Calculated properties

Within PET-OMat-S (machine-learned potential), orthorhombic MoW2N6 (space group C222) is found to have a volume of the conventional unit cell (Z = 2) of 380.9 Å³ and a volume per atom of 21.16 Å³.

orthorhombic sodium telluride (space group Pnma) was studied in PBE, where its volume of the conventional unit cell (12 atoms) equals 359.5 Å³.

MgZrMn4 (space group F-43m) was studied in MS0, where its cell volume (Z = 4) equals 317.5 Å³.

Within r2SCAN, orthorhombic KScHf2O6 (space group Amm2) is found to have a unit-cell volume of 272.5 Å³ and a number of formula units Z of 2.

Within r2SCAN+rVV10, Cs2Li2CeS4 (space group C2/m) is found to have a unit cell volume (Z = 2) of 469.4 Å³ and a volume per atom of 26.08 Å³.

Co3Si2O5Cl4 (space group P31m) was studied in r2SCAN+U+rVV10, where its cell volume V (Z = 1) equals 206.8 Å³.

tetragonal Lu2WMo (space group P4mm) was studied in PET-OMat-S (machine-learned potential), where its volume of the conventional unit cell (4 atoms) equals 87.33 Å³ and its volume per atom equals 21.83 Å³.

tetragonal praseodymium oxysulfide (space group I4/mmm) was studied in r2SCAN+rVV10, where its volume of the conventional unit cell equals 190.9 Å³ and its number of atoms in the cell equals 10.

Within MACE-MPA-0+D3(BJ) (machine-learned potential), ZnSn5O6 (space group Cm) is found to have a unit cell volume (24 atoms) of 433.4 Å³.

monoclinic SnSi6C (space group Cm) was studied in r2SCAN, where its unit cell volume equals 296.6 Å³, its number of atoms in the cell equals 16 and its volume per atom equals 18.54 Å³.

monoclinic Y2WMoGe2C (space group Cm) was studied in r2SCAN, where its unit cell volume (Z = 2) equals 253.5 Å³ and its volume per atom equals 18.11 Å³.

Within r2SCAN+rVV10, InAl2P3 (space group Cmc21) is found to have a unit cell volume of 526.6 Å³, a number of formula units Z of 4 and a volume per atom of 21.94 Å³.